First-principles data

At the hybrid DFT (HSE06) level, a (101)-oriented surface of barium digermanide [Pnma] (terminated by 2 Ge over Ba, from the bulk band edges) shows a surface ionization potential of 4.1 eV.
At the DFT (r2SCAN) level, a (11-1)-oriented surface of Rb4P2S6·6H2O [P21/c] (terminated by 4 H (out of RbS2H4) over O, O (out of RbO), Rb, Rb (out of RbO), RbS2 (out of RbS2H4) and H, from the bulk band edges) shows a surface ionization potential of 4.4 eV.
According to hybrid DFT (HSE06), the (001) surface of Na4Ge2Se5 [P-1] (ending in half a plane of Na over Se, from the bulk band edges) has a surface ionization potential of 5.1 eV.
At the DFT (r2SCAN) level, a (11-20)-oriented surface of Zn2InGaO5 [P63/mmc] (terminated by Zn2InGaO5 over Zn2InGaO5, from the bulk band edges) shows a surface ionization potential of 6.2 eV.
According to hybrid DFT (HSE06), the (001) surface of Zn4BeS5 [I-4m2] (ending in half a plane of Be over S, from the bulk band edges) has a surface ionization potential of 6.6 eV.
At the SCAN level, the (100) surface of LiAuS2 [C2/m] (13.4 Å film) shows a surface ionization potential of 6.2 eV.
At the DFT (r2SCAN) level, a (100)-oriented surface of rock-salt lanthanum mononitride [Fm-3m] (terminated by LaN over LaN, from the bulk band edges) shows a surface ionization potential of 2.7 eV.
At the r²SCAN+U level, a (100)-oriented surface of CsCoCl3·2H2O [Pcca] (terminated by H over Cl, from the bulk band edges) shows a surface ionization potential of 6.9 eV.